DFT results

According to r²SCAN+rVV10, La4SiAsS2 (P2/m, #10) has a field gradient Vzz (Si) of 0.28 ×10²¹ V/m², a field gradient's asymmetry (Si) of 0.52, a field gradient Vzz (As) of 1.70 ×10²¹ V/m², a field gradient's asymmetry (As) of 0.41, a quadrupole coupling size (As) of 12.8 MHz and a highest NQR line (As) of 6.57 MHz.